First-principles data

crystal; space group; functional; remark; result
Ca4NiSn8; Pmm2; r2SCAN meta-GGA; -; "abs. cross section per particle volume (small sphere in water, 400–700 nm) 21 μm²/μm³; abs. cross section per particle volume (small sphere in water, 700–1350 nm) 3.5 μm²/μm³"
SnZnAg2S4; #82; r2SCAN with spin–orbit coupling; The undoped crystal's own electrons and holes change the coefficient by 10 μV/K or more up to 10¹⁸ per cm³ at 900 K, and the second set's often at heavier doping and lower temperature too. Those values hang on the gap, and on giving electrons and holes the same relaxation time. r2SCAN usually makes a gap too narrow. HSE06 gives these bands a gap of 1.63 eV; "intrinsic carrier concentration n_i at T = 600 K 2.5e+15 cm^-3; intrinsic carrier concentration n_i at T = 900 K 1.2e+17 cm^-3"
Sn2InLa9; #123; r2SCAN meta-GGA; -; B_0 39 GPa
ScCuSrTe2S; #63; r2SCAN with spin–orbit coupling; The undoped crystal's own electrons and holes change the coefficient by 10 μV/K or more up to 10¹⁸ per cm³ at 600 K and up to 10¹⁹ at 900 K, and the second set's often at heavier doping and lower temperature too. Those values hang on the gap, and on giving electrons and holes the same relaxation time. r2SCAN usually makes a gap too narrow. HSE06 gives these bands a gap of 0.90 eV; "intrinsic σ/τ along c at room temperature 6e-05 ×10¹⁸ per Ω m s; intrinsic σ/τ along c at 600 K 0.014 ×10¹⁸ per Ω m s; intrinsic σ/τ along c at 900 K 0.11 ×10¹⁸ per Ω m s"